1. monoclinic Sc₆Sb₂As₃Te [C2/m]: r²SCAN real part of the dielectric constant at a wavelength of 633 nm 7.9, optical dielectric constant (imaginary part, 633 nm) 12
2. tetragonal V₄N₃ [I4/mmm]: r²SCAN real part of the dielectric constant at a wavelength of 633 nm -3.7, optical dielectric constant (imaginary part, 633 nm) 28
3. orthorhombic MgZr₅Rh₆ [Immm]: r²SCAN real part of the dielectric constant at a wavelength of 633 nm 0.24, optical dielectric constant (imaginary part, 633 nm) 12
4. hexagonal W₂AlB [P6₃/mmc]: r²SCAN real part of the dielectric constant at a wavelength of 633 nm 7.4, optical dielectric constant (imaginary part, 633 nm) 14
5. cubic RhPt₇ [Fm-3m]: r²SCAN real part of the dielectric constant at a wavelength of 633 nm -24, optical dielectric constant (imaginary part, 633 nm) 24
6. monoclinic Sc₃CuSi₃ [C2/m]: r²SCAN real part of the dielectric constant at a wavelength of 633 nm 7.9, optical dielectric constant (imaginary part, 633 nm) 17
7. tetragonal Ca₂Cu₆As₅ [I4/mmm]: r²SCAN real part of the dielectric constant at a wavelength of 633 nm 4.6, optical dielectric constant (imaginary part, 633 nm) 16
8. CaPdZnAl [R3m]: r²SCAN real part of the dielectric constant at a wavelength of 633 nm -9.1, optical dielectric constant (imaginary part, 633 nm) 6.6
9. C14 MoBe2 [P63/mmc]: r²SCAN real part of the dielectric constant at a wavelength of 633 nm -1.8, optical dielectric constant (imaginary part, 633 nm) 31
10. tetragonal WRu₃ [I4/mmm]: r²SCAN real part of the dielectric constant at a wavelength of 633 nm -12, optical dielectric constant (imaginary part, 633 nm) 41
11. Y2Pd4InGe3 [P-4m2]: r²SCAN real part of the dielectric constant at a wavelength of 633 nm -6.5, optical dielectric constant (imaginary part, 633 nm) 12
12. trigonal SrScGa₂Al₂ [P-3m1]: r²SCAN real part of the dielectric constant at a wavelength of 633 nm 0.90, optical dielectric constant (imaginary part, 633 nm) 19
13. tetragonal LaRhPdGe₂ [P4/nmm]: r²SCAN real part of the dielectric constant at a wavelength of 633 nm -1.8, optical dielectric constant (imaginary part, 633 nm) 16
14. monoclinic Sc₂Cr₂C₃ [C2/m]: r²SCAN real part of the dielectric constant at a wavelength of 633 nm 7.7, optical dielectric constant (imaginary part, 633 nm) 18
15. Sr3CaNi [Pm-3m]: r²SCAN real part of the dielectric constant at a wavelength of 633 nm -7.7, optical dielectric constant (imaginary part, 633 nm) 7.5
16. cubic Ni₂GaAl [Fm-3m]: r²SCAN real part of the dielectric constant at a wavelength of 633 nm 0.33, optical dielectric constant (imaginary part, 633 nm) 6.8
17. Zr5Si2Te2 [Cmce]: r²SCAN real part of the dielectric constant at a wavelength of 633 nm -0.16, optical dielectric constant (imaginary part, 633 nm) 17
18. BaMg4Si2 [Cmmm]: r²SCAN real part of the dielectric constant at a wavelength of 633 nm 7.0, optical dielectric constant (imaginary part, 633 nm) 29
19. orthorhombic Sc₃BiSb₂ [Immm]: r2SCAN+rVV10 real part of the dielectric constant at a wavelength of 633 nm 8.5, optical dielectric constant (imaginary part, 633 nm) 17
20. rhombohedral Y₄Pt₂Ag [R-3m]: r²SCAN real part of the dielectric constant at a wavelength of 633 nm -6.1, optical dielectric constant (imaginary part, 633 nm) 7.3
21. orthorhombic Sc₂NiRhAl₄ [Amm2]: r²SCAN real part of the dielectric constant at a wavelength of 633 nm -2.2, optical dielectric constant (imaginary part, 633 nm) 17
22. hexagonal LaNiP [P6₃/mmc]: r²SCAN real part of the dielectric constant at a wavelength of 633 nm 6.6, optical dielectric constant (imaginary part, 633 nm) 15
23. SrAgZn [Pnma]: r²SCAN real part of the dielectric constant at a wavelength of 633 nm -9.4, optical dielectric constant (imaginary part, 633 nm) 16
24. tetragonal CoAuSn₄ [P4/mmm]: r²SCAN real part of the dielectric constant at a wavelength of 633 nm -0.42, optical dielectric constant (imaginary part, 633 nm) 28
25. monoclinic Y₆SiSe₅ [C2/m]: r²SCAN real part of the dielectric constant at a wavelength of 633 nm 1.1, optical dielectric constant (imaginary part, 633 nm) 2.1
26. Y6SnP2S3 [C2/m]: r²SCAN real part of the dielectric constant at a wavelength of 633 nm 2.9, optical dielectric constant (imaginary part, 633 nm) 6.9
27. Hf6TiIn [P4/mmm]: r²SCAN real part of the dielectric constant at a wavelength of 633 nm -4.7, optical dielectric constant (imaginary part, 633 nm) 22
28. orthorhombic Y₃Pt₇Ge₂ [Cmmm]: r²SCAN real part of the dielectric constant at a wavelength of 633 nm -0.43, optical dielectric constant (imaginary part, 633 nm) 20
29. Ca2ScRh7As3 [I-4m2]: r²SCAN real part of the dielectric constant at a wavelength of 633 nm -4.9, optical dielectric constant (imaginary part, 633 nm) 18
30. orthorhombic Y₂NiGa₃ [Pmm2]: r²SCAN real part of the dielectric constant at a wavelength of 633 nm -7.1, optical dielectric constant (imaginary part, 633 nm) 15
31. orthorhombic NbCuP₂ [Pnma]: r²SCAN real part of the dielectric constant at a wavelength of 633 nm 5.1, optical dielectric constant (imaginary part, 633 nm) 21
32. orthorhombic Ti₄GaC₂ [Cmcm]: r²SCAN real part of the dielectric constant at a wavelength of 633 nm 7.3, optical dielectric constant (imaginary part, 633 nm) 17